{"compound": "Ca6Se3S2", "space_group": "C2/m", "method": "MACE-MPA-0 (machine-learned potential)", "unit cell volume (Z = 2) [Å³]": 598.7}
{"compound": "Ca4Ag2ZnIn", "space_group": "R-3m", "method": "r2SCAN", "unit cell volume (hexagonal axes, Z = 3) [Å³]": 617.5, "volume per atom [Å³]": 25.73}
{"compound": "GaAl2SbAs2", "space_group": "I-4m2, tetragonal", "method": "PBE", "unit cell volume [Å³]": 311.2, "number of formula units Z": 2, "volume per atom [Å³]": 25.93}
{"compound": "Pb4AsI5", "space_group": "C2/m, monoclinic", "method": "rev-vdW-DF2", "unit cell volume (Z = 2) [Å³]": 813.8}
{"compound": "CaAuZn2Sn", "space_group": "I4mm, tetragonal", "method": "PBEsol", "unit cell volume [Å³]": 209.4, "number of atoms in the cell": 10, "volume per atom [Å³]": 20.94}
{"compound": "AlSBr", "space_group": "P3m1", "method": "PET-OMAD-S+D3(BJ) (machine-learned potential)", "unit cell volume (3 atoms) [Å³]": 69.90}
{"compound": "D022-TiGa3", "method": "r2SCAN", "unit cell volume [Å³]": 123.5, "number of formula units Z": 2}
{"compound": "GaAl2Sb3", "space_group": "C222, orthorhombic", "method": "PBEsol", "unit cell volume (Z = 4) [Å³]": 695.4}
{"compound": "Sr5As2S2", "space_group": "Pnma", "method": "r2SCAN", "unit cell volume (Z = 4) [Å³]": 1131}
{"compound": "Ca2NiTaO6", "space_group": "P21/m", "method": "r2SCAN+U", "unit cell volume (20 atoms) [Å³]": 229.2}
{"compound": "Ba4AsTe2I", "space_group": "I4/mmm, tetragonal", "method": "mBEEF", "unit cell volume [Å³]": 700.8, "number of formula units Z": 2, "volume per atom [Å³]": 43.80}
{"compound": "BiAlPAs", "space_group": "P-4m2, tetragonal", "method": "PET-MAD-S 1.6 (machine-learned potential)", "unit cell volume (Z = 2) [Å³]": 219.4}
{"compound": "kesterite Cu2HgSnS4", "method": "vdW-DF3-opt2", "unit cell volume (Z = 2) [Å³]": 343.2, "volume per atom [Å³]": 21.45}
{"compound": "CuIrO2", "space_group": "P-1, triclinic", "method": "r2SCAN", "unit cell volume (Z = 20) [Å³]": 891.2, "volume per atom [Å³]": 11.14}
{"compound": "Ba3Pt7B2", "space_group": "R-3m", "method": "r2SCAN", "unit cell volume (hexagonal axes) [Å³]": 667.1, "number of atoms in the cell": 36}
{"compound": "SrCa3Ag8Al8", "space_group": "I4mm, tetragonal", "method": "PET-MAD-S 1.6 (machine-learned potential)", "unit cell volume [Å³]": 842.2, "number of atoms in the cell": 40}
{"compound": "GaAlAsP", "space_group": "I2_12_12_1, orthorhombic", "method": "PET-OMat-S (machine-learned potential)", "unit cell volume [Å³]": 355.0, "number of formula units Z": 4}
{"compound": "PdNi2Ge4", "space_group": "R-3m, rhombohedral", "method": "r2SCAN", "unit cell volume (hexagonal axes) [Å³]": 318.8, "number of formula units Z": 3}
{"compound": "BaTaO3", "space_group": "Pm-3m, cubic", "method": "r2SCAN", "unit cell volume (Z = 1) [Å³]": 68.50, "volume per atom [Å³]": 13.70}
{"compound": "CsCo2P2", "space_group": "I4/mmm, tetragonal", "method": "SevenNet-0 (machine-learned potential)", "unit cell volume [Å³]": 203.1, "number of formula units Z": 2}
{"compound": "SrRuSbO6", "space_group": "P312, trigonal", "method": "r2SCAN", "unit cell volume (Z = 1) [Å³]": 128.0}
{"compound": "Cu2AuSn", "space_group": "Fm-3m, cubic", "method": "SevenNet-l3i5 (machine-learned potential)", "unit cell volume [Å³]": 259.0, "number of formula units Z": 4}
{"compound": "LaFeSi", "space_group": "I4_1md, tetragonal", "method": "SevenNet-0 (machine-learned potential)", "remark": "doubtful: it relaxed to a cell whose proportions differ from the given one's by over 8%", "unit cell volume [Å³]": 243.1, "number of formula units Z": 4}
{"compound": "NiGaO3", "space_group": "P-1, triclinic", "method": "r2SCAN+U", "unit cell volume (10 atoms) [Å³]": 94.40}
{"compound": "BaSrSn2S6", "space_group": "Amm2, orthorhombic", "method": "PBEsol", "unit cell volume (20 atoms) [Å³]": 463.6, "volume per atom [Å³]": 23.18}
{"compound": "WSnS2Se2", "space_group": "R3m, rhombohedral", "method": "SCAN+rVV10", "unit cell volume (hexagonal axes) [Å³]": 390.6, "number of formula units Z": 3}
{"compound": "MgY3N", "space_group": "Pm-3m, cubic", "method": "MACE-MPA-0 (machine-learned potential)", "unit cell volume [Å³]": 116.1, "number of atoms in the cell": 5}
{"compound": "Cd2P3I", "space_group": "C2/c", "method": "PET-OMAD-S+D3(BJ) (machine-learned potential)", "unit cell volume (24 atoms) [Å³]": 534.2}
{"compound": "ottemannite Sn2S3", "space_group": "Pnma", "method": "OFR2", "unit cell volume [Å³]": 473.4, "number of formula units Z": 4, "volume per atom [Å³]": 23.67}
{"compound": "PuIrH3", "space_group": "P-1, triclinic", "method": "r2SCAN", "unit cell volume (Z = 4) [Å³]": 217.0, "volume per atom [Å³]": 10.85}
{"compound": "AlB2-type scandium diboride", "method": "PBEsol", "unit cell volume (Z = 1) [Å³]": 29.56, "volume per atom [Å³]": 9.855}
{"compound": "wurtzite MgTe", "space_group": "P63mc", "method": "HSE06+D3", "unit cell volume [Å³]": 128.2, "number of atoms in the cell": 4}